Calculated properties

Q: What does r2SCAN+rVV10 give for a Rh(111) coating on ZrN(001) (rock salt type)?
A: The interfacial cleavage energy is 3.78 J/m², the min(W_sep, 2γ_metal) is 3.78 J/m², the Young–Dupré contact angle is 65.4 deg and the separation between the metal and substrate slabs is 2.37 Å.

Q: What does r2SCAN+rVV10 give for monoclinic ScAl3N4(010) [wurtzite (11-20)] on top of orthorhombic CsCuO(110)?
A: The work of separation (WoS) is 0.634 J/m², the smallest cross-interface atomic separation is 2.03 Å and the interface dipole potential step ΔV is 1.59 eV.